crystal & space group & theory & result & experimental value \\
\hline
Ba$_{2}$YOsO$_{6}$ & Fm$\bar{3}$m & r2SCAN & crystal density 7.36 g/cm3; energy above the convex hull of competing phases -99 meV atom⁻¹; atomization energy per atom 6.11 eV per atom & - \\
Ba$_{2}$Mg$_{3}$F$_{10}$ & C2/m & r2SCAN & crystal density 4.51 g/cm3; energy above the convex hull of competing phases -3 meV atom⁻¹; atomization energy per atom 5.19 eV per atom & - \\
B1 scandium antimonide & - & PBEsol & crystal density 5.67 g/cm3; energy above the convex hull of competing phases -122 meV atom⁻¹; D(E$_{F}$) 0.19 per eV per atom & - \\
SbAs (antimony arsenide) & P6$_{3}$mc & r2SCAN+D4 & crystal density 5.69 g/cm3; energy above the convex hull of competing phases 21 meV atom⁻¹; D(E$_{F}$) 0.13 per eV per atom & SbAs (hexagonal, R-3m): density 6 g/cm³ (298 K) \\